formula  symmetry  theory  unit-cell volume (Z = 4) [Å³]
HfSeS  P3̄m1  DFT-LDA  263.0